{"formula": "Mg2Ga2Te5", "sg": "P-3m1", "xc": "Boltzmann equation in the hybrid HSE06+D3", "remark": "relaxed again to a volume 10% smaller than its try's", "HSE06 Boltzmann-transport lattice thermal conductivity anisotropy (highest/lowest direction) at room temperature": 3.84, "HSE06 BTE fraction of phonon thermal conductivity arising from intermode tunneling at room temperature [%]": 3.15, "HSE06 mean relative line width of the phonon modes at room temperature from the Peierls-Boltzmann equation [%]": 2.14, "min. principal κL (300 K, BTE, HSE06) [W m-1 K-1]": 1.10, "direction-averaged lattice thermal conductivity κ_lat at room temperature from the HSE06 phonon BTE [W m-1 K-1]": 3.18, "directionally averaged HSE06 κL at room temperature with 50 nm grains [W m-1 K-1]": 2}